Computed values

r2SCAN gives Li₃Ba₄CuAs₄ [#194] a unit-cell volume of 641.0 Å³ and a number of atoms in the cell of 24.

r2SCAN+rVV10 predicts that Ga₂SbO₅ [#63] has a unit cell volume (32 atoms) of 392.3 Å³.